Calculated properties

AmZr₂F₁₁ [Ibam] by r2SCAN meta-GGA -> saturation magnetization 0.33 T
Ba₂CaTaO₆ [C2/m] by r2SCAN meta-GGA -> saturation magnetization 0.076 T, DOS spin polarization at EF -100 %